Q: What does SevenNet-0 (machine-learned potential) give for AuInGe₂O₆ (#146)?
A: The wavenumber of the lowest-lying optical phonon at the Brillouin zone centre (negative if imaginary) is 85.74 cm⁻¹.

Q: What does GGA-PBEsol give for LuIn₂GaN₄ (#156)?
A: The wavenumber of the lowest-lying optical phonon at the Brillouin zone centre (negative if imaginary) is 55.54 cm⁻¹.

Task: estimate the r²SCAN result for GeSi4C5 (R3m).
Answer: wavenumber of the lowest-lying optical phonon at the Brillouin zone centre (negative if imaginary) 138.1 cm⁻¹, mean κ_lat (T = 300 K) 216.6 W m-1 K-1, κ_L perpendicular to c at room temperature 268.4 W m-1 K-1 and isotopically pure lattice thermal conductivity κ_pure at room temperature, averaged over x, y and z 278.9 W m-1 K-1

Q: What does HSE give for LuTi₂Ga₄ (#139) (uniaxial ε_[001] = +3.6%, ε_⊥ = 0)?
A: The wavenumber of the lowest-lying optical phonon at the Brillouin zone centre (negative if imaginary) is 64.80 cm⁻¹.

Task: estimate the HSE result for WGe2 (I4/mmm) (+1% uniaxial strain along [110]).
Answer: wavenumber of the lowest-lying optical phonon at the Brillouin zone centre (negative if imaginary) 157.1 cm⁻¹

Q: What does GGA-PBEsol give for TiSe (P-6m2)?
A: The wavenumber of the lowest-lying optical phonon at the Brillouin zone centre (negative if imaginary) is 272.3 cm⁻¹.

Q: What does MACE-MPA-0 (machine-learned potential) give for TiTaRe₃ (#42)?
A: The wavenumber of the lowest-lying optical phonon at the Brillouin zone centre (negative if imaginary) is 44.90 cm⁻¹.

Task: estimate the GGA-PBEsol result for YFeAl2 (Cmcm).
Answer: wavenumber of the lowest-lying optical phonon at the Brillouin zone centre (negative if imaginary) 107.8 cm⁻¹